DFT results

MgInF3 (C2/m), holes by HSE06 + spin-orbit coupling -> Seebeck coefficient at 300 K (doping 1e+18 per cm³) 648 μV/K, Seebeck coefficient at 300 K (doping 1e+19 per cm³) 451 μV/K, Seebeck coefficient at 300 K (doping 1e+20 per cm³) 257 μV/K, Seebeck coefficient at 300 K (doping 1e+21 per cm³) 87 μV/K
C3H12NNaO8P2 (P-1), holes by HSE06 + spin-orbit coupling (remark: The holes are so heavy that they may hop rather than move in bands, which the calculation assumes) -> Seebeck coefficient at 300 K (doping 1e+18 per cm³) 709 μV/K, Seebeck coefficient at 300 K (doping 1e+19 per cm³) 510 μV/K, Seebeck coefficient at 300 K (doping 1e+20 per cm³) 311 μV/K, Seebeck coefficient at 300 K (doping 1e+21 per cm³) 104 μV/K
orthorhombic ruthenium(III) bromide (Pmmn), n-type carriers by HSE06 + spin-orbit coupling -> Seebeck coefficient at 300 K (doping 1e+18 per cm³) -640 μV/K, Seebeck coefficient at 300 K (doping 1e+19 per cm³) -441 μV/K, Seebeck coefficient at 300 K (doping 1e+20 per cm³) -243 μV/K, Seebeck coefficient at 300 K (doping 1e+21 per cm³) -64 μV/K
hexagonal As2 Au1 K5 (P6_3/mmc), n-type carriers by HSE06 + spin-orbit coupling -> Seebeck coefficient at 300 K (doping 1e+18 per cm³) -325 μV/K, Seebeck coefficient at 300 K (doping 1e+19 per cm³) -143 μV/K
rhombohedral strontium orthoborate (R-3c), n-type carriers by HSE06 + spin-orbit coupling -> Seebeck coefficient at 300 K (doping 1e+18 per cm³) -397 μV/K, Seebeck coefficient at 300 K (doping 1e+19 per cm³) -207 μV/K, Seebeck coefficient at 300 K (doping 1e+20 per cm³) -66 μV/K
ramsdellite TiO2 (Pnma), holes by HSE06 + spin-orbit coupling -> Seebeck coefficient at 300 K (doping 1e+18 per cm³) 625 μV/K, Seebeck coefficient at 300 K (doping 1e+19 per cm³) 428 μV/K, Seebeck coefficient at 300 K (doping 1e+20 per cm³) 234 μV/K, Seebeck coefficient at 300 K (doping 1e+21 per cm³) 88 μV/K
InGaO2 (R-3m), electrons by r2SCAN + spin-orbit coupling (remark: The undoped crystal's own electrons and holes change the coefficient by 10 μV/K or more up to 10²⁰ per cm³ at 300 K, up to 10²⁰ at 600 K and up to 10²⁰ at 900 K, and the second set's often at heavier doping and lower temperature too. Those values, of which some even have their sign reversed, hang on the overlap, and on giving electrons and holes the same relaxation time. r2SCAN can close a real gap. HSE06 gives these bands a gap of 0.05 eV) -> Seebeck coefficient at 300 K (doping 1e+18 per cm³) 42 μV/K, Seebeck coefficient at 300 K (doping 1e+19 per cm³) 39 μV/K, Seebeck coefficient at 300 K (doping 1e+20 per cm³) -31 μV/K, Seebeck coefficient at 300 K (doping 1e+21 per cm³) -40 μV/K
monoclinic B5 Ba2 Li1 O10 (P2_1/m), n-type carriers by HSE06 + spin-orbit coupling -> Seebeck coefficient at 300 K (doping 1e+18 per cm³) -458 μV/K, Seebeck coefficient at 300 K (doping 1e+19 per cm³) -264 μV/K, Seebeck coefficient at 300 K (doping 1e+20 per cm³) -100 μV/K, Seebeck coefficient at 300 K (doping 1e+21 per cm³) -41 μV/K
orthorhombic Au1 Ba1 Se3 Y1 (Cmcm), n-type carriers by r2SCAN + spin-orbit coupling -> Seebeck coefficient at 300 K (doping 1e+18 per cm³) -512 μV/K, Seebeck coefficient at 300 K (doping 1e+19 per cm³) -316 μV/K, Seebeck coefficient at 300 K (doping 1e+20 per cm³) -140 μV/K, Seebeck coefficient at 300 K (doping 1e+21 per cm³) -37 μV/K
La3Cu3Sb4 (I-43d), holes by r2SCAN + spin-orbit coupling (remark: The undoped crystal's own electrons and holes change the coefficient by 10 μV/K or more up to 10¹⁹ per cm³ at 600 K and up to 10²⁰ at 900 K, and the second set's often at heavier doping and lower temperature too. Those values, of which some even have their sign reversed, hang on the gap, and on giving electrons and holes the same relaxation time. r2SCAN usually makes a gap too narrow. HSE06 gives these bands a gap of 0.40 eV) -> Seebeck coefficient at 300 K (doping 1e+18 per cm³) 540 μV/K, Seebeck coefficient at 300 K (doping 1e+19 per cm³) 352 μV/K, Seebeck coefficient at 300 K (doping 1e+20 per cm³) 166 μV/K, Seebeck coefficient at 300 K (doping 1e+21 per cm³) 46 μV/K
minrecordite CaZn(CO3)2, n-type carriers by r2SCAN + spin-orbit coupling -> Seebeck coefficient at 300 K (doping 1e+18 per cm³) -508 μV/K, Seebeck coefficient at 300 K (doping 1e+19 per cm³) -312 μV/K, Seebeck coefficient at 300 K (doping 1e+20 per cm³) -134 μV/K, Seebeck coefficient at 300 K (doping 1e+21 per cm³) -34 μV/K
monoclinic barium acetylide (C2/c), n-type carriers by r2SCAN + spin-orbit coupling -> Seebeck coefficient at 300 K (doping 1e+18 per cm³) -435 μV/K, Seebeck coefficient at 300 K (doping 1e+19 per cm³) -242 μV/K, Seebeck coefficient at 300 K (doping 1e+20 per cm³) -85 μV/K